Simulation summary

Formula & Symmetry & System & Method & Net moment [μB per atom] \\
\hline
monoclinic Ac$_{2}$MnNaO$_{6}$ & P2$_{1}$/c & - & r2SCAN+U & 0.20 \\
monoclinic Cd$_{2}$ClI$_{5}$Mn & Cm & under uniaxial strain of +1.5% in the [100] direction & r2SCAN & 0.56 \\
CaWO4 & I41/a & - & r2SCAN+U & 0.00 \\
Ca4ZnGa2 & R-3m & - & r2SCAN & 0.08 \\